1. Cs2PtC2 [P-3m1]: PBE total spin moment per formula unit 0.00 μB
2. rhombohedral SrLa7Zr6N14 [R-3]: r2SCAN total spin moment per formula unit 0.00 μB
3. ZnBe4S5 [I-4]: r2SCAN total spin moment per formula unit 0.00 μB
4. hexagonal Mg2W3O8 [P63mc]: r2SCANh total spin moment per formula unit 0.00 μB
5. cubic Fe11Si5 [Pm-3m]: r2SCAN total spin moment per formula unit 15.85 μB
6. hexagonal MoNiAl [P-6m2]: HSE06 (remark: doubtful; another spin order may be lower) total spin moment per formula unit 1.52 μB
7. trigonal BaGaO(BO3) [P3]: PBEsol total spin moment per formula unit 0.00 μB
8. trigonal Ga2HfTe4 [P-3m1]: r2SCAN total spin moment per formula unit 0.00 μB
9. orthorhombic CrMnO4 [Cmcm]: PBE+U total spin moment per formula unit 5.00 μB
10. monoclinic LaInSiS4 [P21]: r2SCAN total spin moment per formula unit 0.00 μB
11. monoclinic Ba6Pd3Au [P21/m]: r2SCAN total spin moment per formula unit 0.00 μB
12. rhombohedral Ba2CuO2Cl [R-3m]: r2SCANh total spin moment per formula unit 0.00 μB